Compound  Space group  Case  Functional  Remark  Result
SrGa₂Si₂O₈  P2₁/c  point defect P_Si, 4e site (0.45, 0.7, 0.06)  r2SCAN with HSE06 band edges  further charges may be stable  charge-state transition level (+/0) referenced to the VBM 5.06 eV; charge-state transition level (+/0) under the CBM 0.91 eV
FePt(001) [P4/mmm]/La₂O₂S(011̄1) [P3̄m1] stack  -  -  r2SCAN+rVV10 with HSE06 band edges  this method failed a lab check: a barrier's change between two metals on one substrate  barrier height ΦBn 1.00 eV; barrier height ΦBp 3.08 eV
Cu₃Ni₃Sb₂  Fmmm  -  DFT (PBEsol)  -  cell volume per atom 13.2 A^3/atom
GePN₃  P2₁  -  DFT (r2SCAN)  -  modulus of rigidity (G) 94.5 GPa; elastic modulus 225 GPa; ν 0.19; crystal density 4.05 g/cm^3; bulk modulus (K) 117 GPa; A^U 0.61